| Formula | Method | Remark | Result |
|---|---|---|---|
| I41/amd YSi2(101) on P21/c Bi2O3(10-1) | r2SCAN+rVV10 | this method failed a lab check: work of separation | work of separation 1.20 J/m² |
| copper(111) grown on palladium diarsenide (111) | r2SCAN+rVV10 | - | work of separation 2.36 J/m²; shortest distance across 2.40 Å; contact potential 0.499 eV |
| P63/mmc RhTe(10-10) on P4/mmm MnPt(110) | r2SCAN+rVV10 | - | work of separation 2.08 J/m²; shortest distance across 2.64 Å; contact potential 0.202 eV |
| magnesium orthogermanate (110) grown on barium zirconate (110) | r2SCAN+rVV10 | - | work of separation 3.21 J/m²; shortest distance across 1.77 Å; interface dipole 1.40 eV |
| Ccce AuSn4(001) on Fm-3m CeO2(111) | r2SCAN+rVV10 | this method failed a lab check: work of separation | work of separation 0.929 J/m² |
| Fd-3m SrPd2(100) on Cmcm TiSi2(010) | r2SCAN+rVV10 | - | work of separation 2.97 J/m²; shortest distance across 2.37 Å; contact potential -1.44 eV |
| vanadium nitride (100) grown on tantalum arsenide (103) | r2SCAN+rVV10 | - | work of separation 1.07 J/m²; shortest distance across 2.19 Å; contact potential -1.10 eV |
| scandium oxide (100) grown on polar orthorhombic zirconia(100) | r2SCAN+rVV10 | - | work of separation 1.80 J/m²; shortest distance across 2.09 Å; interface dipole -0.23 eV |
| Ia-3 Tm2O3(110) on R3m GeTe(11-20) | r2SCAN+rVV10 | - | work of separation 0.81 J/m²; shortest distance across 1.86 Å; interface dipole -1.77 eV |
| sodium fluoride (100) grown on potassium tetrachloroplatinate (001) | r2SCAN+rVV10 | - | work of separation 0.204 J/m²; shortest distance across 2.62 Å; interface dipole 1.05 eV |
| titanium nitride (100) grown on Cu2HgSiS4(010) | r2SCAN+rVV10 | this method failed a lab check: work of separation | work of separation 0.864 J/m² |
| neodymium monoselenide (100) grown on platinum silicide (100) | r2SCAN+rVV10 | - | work of separation 2.14 J/m²; shortest distance across 2.77 Å; contact potential -2.72 eV |
| SrHg(111) grown on niobium pentoxide (100) | r2SCAN+rVV10 | this method failed a lab check: work of separation | work of separation 1.35 J/m² |
| titanium aluminide (101) grown on Sb2Te2Se(0001) | r2SCAN+rVV10 | this method failed a lab check: work of separation | work of separation 0.983 J/m² |
| nickel(II) sulfide (11-20) grown on barium tritelluride (100) | r2SCAN+rVV10 | this method failed a lab check: work of separation | work of separation 0.546 J/m² |
| 4H silicon carbide (10-10) grown on ruthenium diphosphide (001) | r2SCAN+rVV10 | - | work of separation 3.43 J/m²; shortest distance across 1.82 Å; interface dipole -0.05 eV |